First-principles data

* Bi$_{4}$Ta$_{2}$O$_{11}$ [No. 2]: r2SCAN meta-GGA Fröhlich electron-phonon coupling parameter for holes 5.70, effective LO phonon energy ħω_LO 65 meV